Computed values

Au3PtMg2 in P4/mmm | DFT (r2SCAN) | magnetic moment per formula unit: 0.00 μB
CoCuO2 in P4/mmm | DFT-PBE (remark: not the ground state) | magnetic moment: 0.00 μB/formula unit
CdRb2O2 in Pbcn | DFT (r2SCAN) | magnetic moment: 0.00 μB/formula unit
MnPdPtCo in Pmmm | DFT-PBEsol (remark: not the ground state) | total magnetic moment: 6.01 μB/formula unit
Cu5C3N in P3m1 | r²SCAN+rVV10 | total magnetic moment: 0.00 μB per formula unit
Co2Rb2O5 in C2/m | r²SCAN+U | net magnetic moment: 0.00 μB per formula unit
TiZrMn2O6 in R3 | LDA+U | magnetic moment: 0.00 μB/formula unit
AuAg2Ti in I4/mmm | PBEsol+SOC | total magnetic moment: 0.38 μB/formula unit
Cr2S3O12 in R-3 | MS2 (remark: in its own antiferromagnetic order) | magnetic moment per formula unit: 0.00 μB
gamma-Ni31Si12 | r²SCANh | net moment: 0.00 μB/formula unit
Ag3V in Pm-3m | hybrid DFT (HSE06) (remark: another spin order may be lower) | magnetic moment per formula unit: 3.76 μB
CuZnBa4O6 in C2/m | DFT-PBEsol (remark: another spin order may be lower) | total spin moment: 1.00 μB per formula unit
InZn2Se4 in I-4 | r²SCAN+rVV10 | total spin moment per formula unit: 0.00 μB
GaMnTa in I4mm | WC | magnetic moment: 0.47 μB/formula unit
Pt20OsNi15Co4 in I4/m | DFT-PBEsol | magnetic moment: 23.33 μB/formula unit
Ag2HgC4N4 in P1 | r²SCAN+rVV10 | net moment per formula unit: 0.00 μB
VMg2N3 in Cmc21 | r²SCAN+rVV10 | net moment per formula unit: 0.00 μB
WAlScO6 in P-31c | DFT (r2SCAN) | magnetic moment: 0.00 μB per formula unit
SbAsO4 in P21/m | r²SCAN+D4 | total magnetic moment: 0.00 μB/formula unit
SnTi3C2 MAX phase | r²SCAN+rVV10 | magnetic moment: 0.00 μB per formula unit
PbVO3 in P4mm | DFT (r2SCAN) | net moment per formula unit: 0.00 μB
Mn4SrSb12 in Im-3 | DFT (r2SCAN) | total spin moment: 0.00 μB/formula unit
CoF2 in P42/mnm | LDA (VWN)+U (remark: other calculations of this phase find no net moment) | net magnetic moment: 3.0 μB/formula unit
V3NaO7 in P1 | r²SCANh | net magnetic moment: 0.00 μB per formula unit